Computed values

Zr2Ga3(100) (Fdd2) by r2SCAN -> work function 3.87 eV
MnHfTe4 (P2/m) by r2SCAN+rVV10 -> shear modulus 13.8 GPa, Young's modulus 35.9 GPa, Poisson ratio 0.30, density 7.12 g/cm³, hydrostatic bulk modulus 27.1 GPa, universal anisotropy index 2.2